First-principles data

HSE06+D3 gives corundum-type Ti2O3 (R-3c) an elastic stiffness coefficient c33 of 303 GPa, an elastic stiffness coefficient c44 of 80.5 GPa and an elastic stiffness coefficient c66 of 104 GPa.
WC predicts that K2AgRhH6 (P-3m1) has an elastic stiffness coefficient c33 of 147.4 GPa, an elastic stiffness coefficient c44 of 4.35 GPa and a polycrystalline Poisson's ratio ν (Hill average) of 0.283.
GGA-PBEsol gives Ta4AlC3 (P63/mmc) an elastic stiffness coefficient c33 of 390 GPa, an elastic stiffness coefficient c44 of 184 GPa and an elastic stiffness coefficient c66 of 153 GPa.
r²SCAN gives TiMgGa (P63/mmc) an elastic stiffness coefficient c33 of 194.7 GPa, an elastic stiffness coefficient c44 of 77.88 GPa, a polycrystalline Poisson's ratio ν (Hill average) of 0.220, a longitudinal sound speed in the polycrystalline material of 6.164 km/s, a transverse acoustic velocity v_T in polycrystalline form of 3.694 km/s and a θ_D from elastic constants of 473.3 K.
GGA-PBEsol gives CsHgBiF6 (P312) an elastic stiffness coefficient c33 of 17.63 GPa, an elastic stiffness coefficient c44 of 8.05 GPa, a polycrystalline Poisson's ratio ν (Hill average) of 0.359, a longitudinal sound speed in the polycrystalline material of 2.366 km/s, a transverse acoustic velocity v_T in polycrystalline form of 1.109 km/s and a θ_D from elastic constants of 130.7 K.
GGA-PBEsol predicts that Ti4InAs3 (P63/mmc) has an elastic stiffness coefficient c33 of 163.9 GPa, an elastic stiffness coefficient c44 of 94.60 GPa, a polycrystalline Poisson's ratio ν (Hill average) of 0.274, a longitudinal sound speed in the polycrystalline material of 5.528 km/s, a transverse acoustic velocity v_T in polycrystalline form of 3.082 km/s and a θ_D from elastic constants of 391.1 K.
HSE gives InAl3P3As (P3m1) (on the lattice of GaAl3P3As) an elastic stiffness coefficient c33 of 194.3 GPa, an elastic stiffness coefficient c44 of 34.48 GPa, a polycrystalline Poisson's ratio ν (Hill average) of 0.317, a longitudinal sound speed in the polycrystalline material of 6.680 km/s, a transverse acoustic velocity v_T in polycrystalline form of 3.461 km/s and a θ_D from elastic constants of 418.1 K.
HSE06+D3 predicts that cubic RbBH4 (F-43m, cubic) has an elastic stiffness coefficient c33 of 40.3 GPa, an elastic stiffness coefficient c44 of 5.4 GPa and an elastic stiffness coefficient c66 of 5.4 GPa.
HSE gives Sc2TeSe (R3m) an elastic stiffness coefficient c33 of 147.4 GPa, an elastic stiffness coefficient c44 of 58.59 GPa and a polycrystalline Poisson's ratio ν (Hill average) of 0.253.
LAK predicts that half-Heusler BiPdGd has an elastic stiffness coefficient c33 of 112 GPa, an elastic stiffness coefficient c44 of 36.7 GPa and an elastic stiffness coefficient c66 of 36.7 GPa.
GGA-PBEsol gives tetragonal Ru7Ag (P4/mmm, tetragonal) an elastic stiffness coefficient c33 of 404.1 GPa, an elastic stiffness coefficient c44 of 166.9 GPa, a polycrystalline Poisson's ratio ν (Hill average) of 0.267, a longitudinal sound speed in the polycrystalline material of 6.303 km/s, a transverse acoustic velocity v_T in polycrystalline form of 3.556 km/s and a θ_D from elastic constants of 490.9 K.
GGA-PBEsol predicts that ZrNbN (P4/nmm) has an elastic stiffness coefficient c33 of 399.0 GPa, an elastic stiffness coefficient c44 of 96.57 GPa, a polycrystalline Poisson's ratio ν (Hill average) of 0.295, a longitudinal sound speed in the polycrystalline material of 6.722 km/s, a transverse acoustic velocity v_T in polycrystalline form of 3.623 km/s and a θ_D from elastic constants of 498.1 K.
r²SCAN gives rhombohedral AlZn2La4 (R-3m, rhombohedral) an elastic stiffness coefficient c33 of 84.27 GPa, an elastic stiffness coefficient c44 of 6.09 GPa, a polycrystalline Poisson's ratio ν (Hill average) of 0.377, a longitudinal sound speed in the polycrystalline material of 2.985 km/s, a transverse acoustic velocity v_T in polycrystalline form of 1.327 km/s and a θ_D from elastic constants of 145.3 K.
BEEF-vdW gives arcanite (K2SO4) an elastic stiffness coefficient c33 of 50.5 GPa, an elastic stiffness coefficient c44 of 11.3 GPa and an elastic stiffness coefficient c66 of 17.5 GPa.
GGA-PBEsol predicts that MgCdHgSe3 (P3m1) has an elastic stiffness coefficient c33 of 76.41 GPa, an elastic stiffness coefficient c44 of 12.72 GPa, a polycrystalline Poisson's ratio ν (Hill average) of 0.366, a longitudinal sound speed in the polycrystalline material of 3.492 km/s, a transverse acoustic velocity v_T in polycrystalline form of 1.605 km/s and a θ_D from elastic constants of 177.8 K.
revTPSS gives ferroelectric NaNO2 an elastic stiffness coefficient c33 of 57.0 GPa, an elastic stiffness coefficient c44 of 12.4 GPa and an elastic stiffness coefficient c66 of 10.1 GPa.
GGA-PBEsol gives tetragonal Ca7Sb3O2 (I4/mmm, tetragonal) (on the lattice of Ca7Bi3O2) an elastic stiffness coefficient c33 of 46.16 GPa, an elastic stiffness coefficient c44 of 30.20 GPa, a polycrystalline Poisson's ratio ν (Hill average) of 0.244, a longitudinal sound speed in the polycrystalline material of 4.544 km/s, a transverse acoustic velocity v_T in polycrystalline form of 2.644 km/s and a θ_D from elastic constants of 300.5 K.
GGA-PBEsol predicts that Ta7Nb (I4/mmm) has an elastic stiffness coefficient c33 of 282.7 GPa, an elastic stiffness coefficient c44 of 65.47 GPa and a polycrystalline Poisson's ratio ν (Hill average) of 0.360.
vdW-DF3-opt2 gives cubic Zr2La2O7 (Fd-3m, cubic) an elastic stiffness coefficient c33 of 273 GPa, an elastic stiffness coefficient c44 of 90.3 GPa and an elastic stiffness coefficient c66 of 90.3 GPa.
rev-vdW-DF2 predicts that NdPO4 (P21/c) has an elastic stiffness coefficient c33 of 200 GPa, an elastic stiffness coefficient c44 of 55.8 GPa and an elastic stiffness coefficient c66 of 52.3 GPa.
OFR2 predicts that L12 Ni3Fe (Pm-3m, cubic) has an elastic stiffness coefficient c33 of 320 GPa, an elastic stiffness coefficient c44 of 144 GPa and an elastic stiffness coefficient c66 of 144 GPa. In experiments on Ni3Fe (Pm-3m), the C44 is 124 GPa (298 K).
DFT-LDA gives Li3TaSe4 (I-42m) an elastic stiffness coefficient c33 of 37.23 GPa, an elastic stiffness coefficient c44 of 7.59 GPa, a polycrystalline Poisson's ratio ν (Hill average) of 0.380, a longitudinal sound speed in the polycrystalline material of 2.924 km/s, a transverse acoustic velocity v_T in polycrystalline form of 1.287 km/s and a θ_D from elastic constants of 150.9 K.
LAK predicts that orthorhombic CdSb (Pbca, orthorhombic) has an elastic stiffness coefficient c33 of 62.8 GPa, an elastic stiffness coefficient c44 of 17.3 GPa and an elastic stiffness coefficient c66 of 20.7 GPa.
GGA-PBEsol gives tetragonal CuTi2B2 (P4/mbm, tetragonal) an elastic stiffness coefficient c33 of 288.7 GPa, an elastic stiffness coefficient c44 of 205.5 GPa, a polycrystalline Poisson's ratio ν (Hill average) of 0.249, a longitudinal sound speed in the polycrystalline material of 8.089 km/s, a transverse acoustic velocity v_T in polycrystalline form of 4.673 km/s and a θ_D from elastic constants of 705.1 K.